Compound  Symmetry  System  Functional  Maximum first-shell bond length around hafnium [Å]  avg. transverse strain ε_T [%]
Hf2S3Te  C2/m  -1% uniaxial strain along [010]  r2SCAN+D3(BJ)  2.545  0.203